SnCs<sub>2</sub>P<sub>2</sub> in Ibam
functional: r2SCAN+rVV10 shifted to the HSE06 gap
refractive index n (λ → ∞): 2.41
high-frequency dielectric constant: 5.83
n at 589 nm: 2.68
birefringence in the long-wavelength limit: 0.267
birefringence at 589 nm: 0.353
photon energy hν at the 1 per micron onset of direct absorption: 2.45 eV

delafossite CuScO<sub>2</sub> in R-3m, +1% equibiaxial strain in (11-20)
functional: rigid-ion Morse (force field)
frequency of the lowest Γ-point optical mode (negative values denote imaginary frequencies): 21.63 cm⁻¹

Ta<sub>3</sub>Hf in Fm-3m
functional: AM05
mean atomic volume: 18.4 Å³ per atom

LaYO3 in Ibca, (011) surface, ending in O over Y, from the bulk band edges
functional: HSE06
conduction band minimum below the vacuum level: 0.20 eV

Zn<sub>4</sub>CuMn in P4/mmm
functional: r2SCAN
net magnetic moment μ: 0.63 Bohr magnetons per atom

ErAgGe in P-62m
functional: r2SCAN + spin-orbit coupling
remark: The undoped crystal's own electrons and holes change the coefficient by 10 μV/K or more up to 10²⁰ per cm³ at 300 K, up to 10²¹ at 600 K and up to 10²¹ at 900 K, and the second set's often at heavier doping and lower temperature too. Those values, of which some even have their sign reversed, hang on the overlap, and on giving electrons and holes the same relaxation time. r2SCAN can close a real gap. In the DFT code and without spin-orbit coupling, HSE06 gives these bands no gap
intrinsic a-axis thermopower at room temperature: -15 uV/K
intrinsic a-axis thermopower at 600 K: -2 uV/K
intrinsic a-axis thermopower at 900 K: 10 uV/K
thermopower S (undoped, c direction, 300 K): -18 uV/K
thermopower S (undoped, c direction, 600 K): -21 uV/K
thermopower S (undoped, c direction, 900 K): -17 uV/K

(1 0 0)-oriented BiCaS<sub>2</sub>Cl surface in C2/m, film 6.6 angstroms in thickness
functional: HSE06
surface ionization potential: 5.96 eV

monolayer SnSe2 on Sb(0001)
functional: r2SCAN+rVV10 with HSE06 band edges
remark: this method failed a lab check: a barrier's change between two contacts, against spectra
electron Schottky barrier: 0.137 eV
hole Schottky barrier: 1.298 eV

Ga<sub>2</sub>IrLa<sub>6</sub> in Amm2
functional: r2SCAN
mean net atomic charge of La from Bader analysis: 0.98 e
mean net atomic charge of Ir from Bader analysis: -2.35 e
mean net atomic charge of Ga from Bader analysis: -1.77 e

amorphous Si63Ti19Ba18 oxide
functional: r2SCAN
remark: a learned potential made the glass
static relative permittivity ε<sub>r</sub>: 7.983

NpCrGa<sub>2</sub>O<sub>8</sub> in Cmmm
functional: r2SCAN
energy above hull (E<sub>hull</sub>): 63 meV atom⁻¹
E<sub>coh</sub>: 5.36 eV per atom
mass per unit volume: 7.14 g cm⁻³
spin-orbit-corrected formation energy per atom: -2.369 eV per atom

AgLiCs<sub>2</sub>Se<sub>2</sub> in Ibam
functional: HSE06
calculated bandgap energy: 2.47 eV

amorphous ZrO<sub>2</sub>-La<sub>2</sub>O<sub>3</sub> (molar ratio 78.8:21.2)
functional: r2SCAN with HSE06's shift
remark: a learned potential made the glass
calculated Tauc optical gap: 5.181 eV
refractive index n at λ = 633 nm: 2.138

C<sub>10</sub>H<sub>16</sub>BrN<sub>2</sub>O<sub>2</sub>S<sub>4</sub>Sb in P-1
functional: r2SCAN+rVV10
mean net atomic charge of Br from Bader analysis: -0.63 e

CuMgLaP<sub>2</sub> in P3m1, electron carriers
functional: r2SCAN + spin-orbit coupling
remark: The undoped crystal's own electrons and holes change the coefficient by 10 μV/K or more up to 10¹⁸ per cm³ at 600 K and up to 10¹⁹ at 900 K, and the second set's often at heavier doping and lower temperature too. Those values hang on the gap, and on giving electrons and holes the same relaxation time. r2SCAN usually makes a gap too narrow. HSE06 gives these bands a gap of 1.03 eV
thermoelectric power (TEP) at room temperature with doping of 1e+18 per cubic centimetre: -551 uV/K
thermoelectric power (TEP) at room temperature with doping of 1e+19 per cubic centimetre: -354 uV/K
thermoelectric power (TEP) at room temperature with doping of 1e+20 per cubic centimetre: -170 uV/K
thermoelectric power (TEP) at room temperature with doping of 1e+21 per cubic centimetre: -63 uV/K

amorphous SiO<sub>2</sub>-P<sub>2</sub>O<sub>5</sub>-GeO<sub>2</sub> (molar ratio 76.1:8.7:15.2)
functional: r2SCAN
remark: a learned potential made the glass
static relative permittivity ε<sub>r</sub>: 4.352

TaGaCa<sub>2</sub>O<sub>6</sub> in C2/m
functional: HSE06
calculated bandgap energy: 5.71 eV

Ba<sub>2</sub>Cl<sub>3</sub>Br in P-3m1
functional: optB86b-vdW
direction-averaged hole mass m<sub>h</sub> (harmonic mean): 1.081 m_e

VPO5 in P4/nmm, sheet, 2 layers
functional: HISS
calculated smallest direct gap: 4.286 eV
direction-averaged hole mass m<sub>h</sub> (harmonic mean): 1.483 m_e

AlInMg<sub>14</sub> in P4/mmm
functional: r2SCAN
orbital-resolved DOS at E<sub>F</sub> for In 5s (eV⁻¹ per In atom): 0.054
orbital-resolved DOS at E<sub>F</sub> for In 5p (eV⁻¹ per In atom): 0.55
orbital-resolved DOS at E<sub>F</sub> for Al 3p (eV⁻¹ per Al atom): 0.60

rhombohedral bismuth telluride, -3% uniaxial strain parallel to [11-20]
functional: SevenNet-l3i5+D3(BJ) (machine-learned potential)
frequency of the lowest Γ-point optical mode (negative values denote imaginary frequencies): 37.93 cm⁻¹

ZrMoN in P4/nmm
functional: r2SCAN+SOC
mean atomic volume: 13.5 Å³ per atom

molybdenum phosphide (0001)/calcium metaniobate (100)
functional: r2SCAN+rVV10 with HSE06 band edges
remark: this method failed a lab check: a barrier's change between two metals on one substrate
electron Schottky barrier: 1.07 eV
hole Schottky barrier: 4.22 eV

PtP<sub>2</sub>S<sub>6</sub> in R3, at T = 300 K
functional: r2SCAN+rVV10
a-axis lattice thermal conductivity of a single 100 nm grain: 6.9 W m-1 K-1
lattice thermal conductivity along the b axis within a single 100 nm grain: 6.9 W m-1 K-1
lattice thermal conductivity along the c axis within a single 100 nm grain: 1.0 W m-1 K-1